Sr3Rh3Ga8 in Immm
functional: r2SCAN
product of resistivity and electron mean free path along the least favourable axis: 28.5 ×10⁻¹⁶ Ω m²